formula, space group, functional, remark, result
tetragonal CsAuBr3 perovskite, I4/mmm, DFT-LDA, -, unit cell volume 612.6 Å³; number of formula units Z 4; volume per atom 30.63 Å³
Ba3In2As3P, C2, GGA-PBEsol, -, unit cell volume 1110 Å³; number of formula units Z 4
tetragonal molybdenum iron phosphide (MoFeP), P4/nmm, r2SCAN meta-GGA, -, cell volume (Z = 2) 73.14 Å³
Nd10OSe14, I41/acd, PBE+D3, -, unit cell volume 4988 Å³; number of atoms in the cell 200; volume per atom 24.94 Å³
trigonal erbium oxysulphide (Er2O2S), P-3m1, r2SCAN meta-GGA, -, cell volume (Z = 1) 80.12 Å³; volume per atom 16.02 Å³
tetragonal niobium gold antimonide (Nb5AuSb2), P-4m2, GGA-PBEsol, -, conventional cell volume 145.4 Å³; number of atoms in the cell 8
YNiSi3, I4mm, r2SCAN meta-GGA, -, unit cell volume (Z = 2) 156.9 Å³
monoclinic cobalt nickel rhodium selenide (CoNiRhSe4), Cm, r2SCAN meta-GGA, "doubtful: the cells may be in different spin or electronic states, so their differences needn't come from the stated change", conventional cell volume (Z = 2) 238.6 Å³
monoclinic Sr2Ni2Ru2SiGe3, C2, r2SCAN meta-GGA, -, volume of the unit cell 366.1 Å³; number of atoms in the cell 20
hexagonal Ag-Sn compound Ag7Sn, P-6m2, r2SCAN+rVV10, -, volume of the conventional unit cell 141.0 Å³; number of formula units Z 1
hexagonal ordered Sn0.5Ge0.5, P63mc, GFN1-xTB (tight binding), -, unit cell volume (4 atoms) 113.2 Å³; volume per atom 28.29 Å³
PbPoS3, Pnma, r2SCAN+rVV10, -, unit-cell volume 520.6 Å³; number of formula units Z 4
monoclinic FeTi6SbO16, P2, r2SCAN+U, -, volume of the unit cell (Z = 1) 250.1 Å³
monoclinic BaSF, C2/m, GGA-PBE, -, cell volume (Z = 4) 280.0 Å³
hexagonal cesium cadmium arsenide (CsCdAs), P63/mmc, r2SCAN+rVV10, -, unit cell volume (Z = 2) 205.7 Å³
IrB3, P-6m2, GGA-PBEsol, -, unit-cell volume 33.64 Å³; number of formula units Z 1